compound; symmetry; method; result
AuCuCsBr6; P1; r2SCAN+rVV10 shifted to the HSE06 gap; "theoretical offset of the absorption onset above the band gap 0.10 eV; direct-transition absorption onset at α = 10 × 10⁴ cm⁻¹ 2.14 eV; 589 nm absorption coefficient due to k-conserving transitions 5.9 per μm; photovoltaic efficiency limit of a 0.5 μm film from direct optical transitions 21.1 %"
IrTi3Zr2; R-3m; DFT-r2SCAN; V/N 18.3 Å^3/atom